Simulation summary

Task: estimate the r2SCAN+U result for tetragonal Ca₂FeAsO₆ in #99.
Answer: T_N 191 K, molecular-field ordering temperature 268 K, asymptotic Curie temperature -274 K, energy span of the magnon dispersion 28 meV, highest magnon speed 13 km s⁻¹ and lowest magnon propagation speed 9.3 km s⁻¹

Task: estimate the r2SCAN result for SrB5O7F3 in Cmc21 (at 600 K).
Answer: force from third-order IFCs as % of that from second-order IFCs at classical thermal displacements 16

Q: What does r2SCAN give for monoclinic TlMn₂S₄ in #10?
A: The calculated width of the forbidden gap in the insulating spin sub-band is 0.85 eV.

Task: estimate the r2SCAN result for monoclinic CaZr(AsO₄)₂ in #12.
Answer: bulk modulus divided by modulus of rigidity 1.53, longitudinal wave velocity 5.31 km s⁻¹, S-wave velocity V_S 3.14 km s⁻¹, Debye sound velocity v_D 3.48 km s⁻¹, Debye temperature 428 K and lower limit of lattice thermal conductivity 1.1 W/mK